Calculated properties

| compound | space group | case | functional | remark | result |
|---|---|---|---|---|---|
| Li2MnAgP2 | P42/mcm | - | r²SCAN | - | volume 16.5 Å3/atom |
| Cu1 Ru1 Ti2 | #123 | - | PBE+SOC | - | density of states N(E) averaged over approximately EF ± 0.2 eV 0.975 states/eV per atom; avg. Fermi velocity vF 2.553 10⁵ m/s |
| Ba1 H6 K1 Sc1 | #187 | non-spin-polarized | r²SCAN | - | volume 13.6 Å3/atom |
| alpha-LiMgP | - | - | GGA-PBEsol | - | frequency of the lowest Γ-point optical mode (negative values denote imaginary frequencies) 307.2 cm⁻¹; κl,avg (300 K) 11.04 W m-1 K-1; average lattice thermal conductivity of the isotopically pure crystal at 300 K 11.40 W m-1 K-1 |
| In1 N1 | #216 | (110) facet, 14.3 Å thin film | r2SCAN+rVV10 | doubtful: it includes the strain energy of another functional's geometry | surface formation energy 1.66 J/m^2 |
| Be2 N2 Ti4 Zr1 | #139 | - | r²SCAN | - | elastic shear modulus 84 GPa; E 215 GPa |
| Ac1 K1 O2 | #194 | - | r²SCAN | - | formation energy per atom -2.76 eV atom⁻¹ |
| LiH₂PO₄·H₂O | #1 | gap: HSE06, wavelength: 589, thickness: 500 | r2SCAN+D4 with independent particles and HSE06's gap, at 589 nm | - | real part of the refractive index at 589 nm (provided the direct gap exceeds the photon energy) 1.52; birefringence at 589 nm (if below the direct band gap) 0.062 |
| Br2 O3 Te1 Zn2 | #56 | - | r2SCAN+rVV10 | - | frequency of the softest optical mode at the Brillouin-zone center 16 cm⁻¹; highest zone-centre phonon wavenumber with the longitudinal-optical (LO) correction 792 cm⁻¹; smallest principal static dielectric constant 7.54 |
| B1 Na1 Pt1 | #55 | wavelength: 633, thickness: 10 | PBEsol, for the best-conducting or the mean polarisation | - | lowest plasmon energy (best-conducting or mean polarization) 1.70 eV |
| Hg1 Rh2 Se4 Sn1 | #10 | - | r²SCAN | - | density ρ 8.24 g/cm3; cohesive energy (E_coh) 3.39 eV atom⁻¹; D(EF) 0.48 per eV per atom |
| rutile IrO₂ | - | under 9 GPa pressure | r²SCAN | - | density of states N(E) averaged over approximately EF ± 0.2 eV 0.450 states/eV per atom |
| Nb2 Ta1 Ti1 | #225 | - | PET-MAD-S 1.6 (machine-learned potential) | - | frequency of the lowest Γ-point optical mode (negative values denote imaginary frequencies) 127.2 cm⁻¹ |
| Ba1 H6 Ir1 K1 | #216 | - | r²SCAN | - | volume 14.3 Å3/atom |
| Cu1 Li3 | #221 | - | PET-OMAD-S (machine-learned potential) | - | formation energy per atom 0.06 eV atom⁻¹ |
| Ag1 F5 Mg1 Pb1 | #14 | - | r²SCAN | - | density ρ 6.77 g/cm3; cohesive energy (E_coh) 4.16 eV atom⁻¹ |
| ordered PbZr₀.₅Ti₀.₅O₃ | #44 | - | PBEsol+U | - | hole eff. mass (directional harmonic avg.) 0.543 m_0 |
| demicheleite-(Br) (BiSBr) | - | - | r2SCAN+D4 | - | interchain Eb 295 meV/Å |
| InGa3P4 | P-4m2 | - | GW (G0W0@PBEsol) | - | calculated minimum direct band gap 1.966 eV |
| Bi1 Sb1 Se2 Te1 | #160 | two-dimensional crystal, 3-layer stack | PBE+D3(BJ) | - | energy of cleavage 0.45 J/m^2 |
| Cu5 Li2 S5 | #160 | - | r²SCAN | - | formation energy per atom -0.55 eV atom⁻¹ |
| Li3 Mn2 Ni1 O6 | #5 | - | r2SCAN+U | - | calculated Eg^dir 1.34 eV |
| Ho3 O6 Sc1 | #148 | - | r²SCAN | without LO-TO splitting | highest Γ-point phonon frequency 647 cm⁻¹ |
| ordered Ta₀.₅Nb₀.₅P | #44 | - | TPSS | doubtful: it includes the strain energy of another functional's geometry | formation energy per atom -0.97 eV atom⁻¹ |